First-principles data

Crystal  Space group  System  Method  Remark  Result  experiment
Y3AlS  Pnma  -  r2SCAN+rVV10  -  abs(C_Q) for S 1.18 MHz; highest zero-field quadrupole resonance frequency of the S nuclei 0.627 MHz  -
Sc4PdGe3  Pmm2  -  DFT-r2SCAN  -  minimum Ge–Ge interatomic distance 2.63 Å; Pd–Ge nearest-neighbor distance 2.64 Å; Sc–Ge nearest-neighbor distance 2.78 Å; Sc–Pd nearest-neighbor distance 2.79 Å  -
non-crystalline Si-B-H (34 at.% B and 13 at.% H, balance Si, 2.191 g/cm3)  -  -  r2SCAN+rVV10  a learned potential made the glass; this method failed its lab check; its conductivities tend to be low  κ_AF at room temperature 0.631 W/m·K; α(300 K) 0.341 mm²/s  -
CaGa2O4  Pna21  Ni_Ga, 4a site at x = 0.15, y = 0.24, z = 0.35, growth conditions giving the lowest defect formation energy  r2SCAN with HSE06 band edges  further charges may be stable  E_form (E_F at midgap) 1.15 eV  -
SnGeAs2  Ima2  -  DFT-HSE06  -  calculated bandgap energy 0.0 eV  -
Fm-3m TaC(100) on Pmc21 AlInN2(010) [wurtzite (10-10)]  -  -  r2SCAN+rVV10  -  d_min (film–substrate) 2.19 Å; dipole potential step across the interface -0.339 eV  -
SrMgPaN3  P21/m  -  r2SCAN shifted to the HSE06 gap  -  index of refraction at 36° to the a-axis for a wavelength of 589 nm 2.36; n at 589 nm along the indicatrix axis 48° from the crystallographic c axis 2.48; refractive index for 589 nm light polarised parallel to the b-axis 2.60  -
zinc-blende AlAs  F-43m  -  DFT-HSE06  -  HSE06 density-of-states hole mass m_dh 0.91 m0; valence-band N_v*K* at the HSE06 level 2.1; HSE06 hole effective mass along the lightest direction 0.56 m0; HSE06 hole effective mass along the heaviest direction 0.56 m0; smallest HSE06 direct gap between the top two valence bands near the band edge 0.00 eV; assured N_v*K* for holes (HSE06) 2.1  -
Sm2TiO5  Pnma  at 300 K  DFT-r2SCAN  -  phonon frequency below which 50% of the heat is carried for a grain size of 100 nm 75 1/cm; phonon frequency below which 90% of the heat is carried for a grain size of 100 nm 256 1/cm  -
Th2Mn2Co15  R-3m  (0001)-oriented surface  DFT-r2SCAN  -  γ_surf 2.2 J m-2  -
LuCuZn2Te3Se  R3m  -  r2SCAN+rVV10  -  shear modulus of elasticity 26 GPa; Young's modulus 69 GPa  -
tetragonal BaTiO3(100)/orthorhombic PdP2O6(210)  -  -  r2SCAN+rVV10 with HSE06 band edges  -  valence band lineup (film measured from the substrate) 1.57 eV; conduction band lineup (film measured from the substrate) 0.90 eV  -
Zn2SeS  P3m1  S_Zn, 1b site at fractional coordinates 1/3, 2/3, 0.48, optimal growth conditions for forming this defect  r2SCAN with HSE06 band edges  further charges may be stable  E_form (E_F at midgap) 2.32 eV  -
In8As7P  F-43m  -  r2SCAN+SOC  The undoped crystal's own electrons and holes change the coefficient by 10 μV/K or more up to 10¹⁸ per cm³ at 300 K, up to 10¹⁹ at 600 K and up to 10¹⁹ at 900 K, and the second set's often at heavier doping and lower temperature too. Those values, of which some even have their sign reversed, hang on the gap, and on giving electrons and holes the same relaxation time. r2SCAN usually makes a gap too narrow. HSE06 gives these bands a gap of 0.47 eV  intrinsic thermopower at room temperature with a scattering rate proportional to the density of states -191 μV/K; intrinsic thermopower at 600 K with a scattering rate proportional to the density of states -86 μV/K; intrinsic thermopower at 900 K with a scattering rate proportional to the density of states -60 μV/K  -
In2TeSe  P-6m2  V_Te, growth conditions most conducive to defect formation  r2SCAN+rVV10 with HSE06 band edges  -  defect formation energy ΔH_D,q (q = +2, E_F = E_V) 1.74 eV; defect formation energy ΔH_D,q (q = +1, E_F = E_V) 1.35 eV; defect formation energy ΔH_D,q (q = 0, E_F = E_V) 0.85 eV; defect formation energy ΔH_D,q (q = -1, E_F = E_V) 1.78 eV; defect formation energy ΔH_D,q (q = -2, E_F = E_V) 3.00 eV  -
antifluorite Mg2Si  -  -  DFT-r2SCAN  -  elastic tensor component C11 128 GPa; elastic tensor component C12 23.3 GPa; elastic tensor component C44 50.3 GPa  C11 = 121 GPa (300 K), C12 = 22 GPa, C44 = 46.4 GPa (300 K)
C6H2KN3O7  P21/m  -  r2SCAN+rVV10  -  bulk modulus B 23 GPa  -
Ba8AuO2  C2/m  -  r2SCAN+rVV10  -  hull distance 24 meV atom⁻¹; atomization energy per atom 3.64 eV per atom; volumetric mass density 3.95 g cm⁻³; energy of formation including the spin-orbit interaction -1.151 eV per atom  -
rock-salt SrS  Fm-3m  (110)-oriented surface, SrS-terminated, with SrS beneath, from the bulk band edges  DFT-HSE06  -  surface ionization potential (IP) 5.2 eV  -
Sr5MgO6  C2/m  (100) biaxial strain, ε = +2%  DFT (LDA)  -  calculated E_g^dir 3.314 eV  -
BaSr2AsN  P4/mmm  valence-band holes  HSE06+SOC  -  maximum power factor divided by relaxation time at room temperature with a Seebeck coefficient magnitude of at least 100 μV/K 4.6 ×10¹⁰ W/(m K² s); maximum power factor divided by relaxation time at 600 K with a Seebeck coefficient magnitude of at least 100 μV/K 27 ×10¹⁰ W/(m K² s)  -
RbNdMo2O8  Pbcn  Nb_Mo  r2SCAN with HSE06 band edges  -  ZPL position for electron capture by a center of charge 0 3.67 eV  -
NbCu2  I4/mmm  (101)-oriented surface, 10.5 Å thick film  r2SCAN+SOC  -  calculated bandgap energy 0.0 eV  -
NaCu2AuCl8  P2/m  -  r2SCAN+rVV10  -  effective mass of electrons along the crystallographic b axis 6.7 m0; electron effective mass m_e* at 8° from a 22 m0  -